cubic Rh$_{7}$Ga (Fm$\bar{3}$m, no. 225), +0.8% [001] uniaxial strain | PET-MAD-S 1.6 (machine-learned potential) | lowest zone-centre optic mode frequency (negative when imaginary): 86.24 cm^-1
monoclinic Lu$_{2}$Ge$_{2}$O$_{7}$ (C2/m, no. 12) | r2SCAN | electron Fröhlich parameter α$_{e}$: 2.73 | electron polaron binding energy: 131 meV | electron polaron effective mass: 0.72 m_0 | average energy of the polar longitudinal-optic modes: 46 meV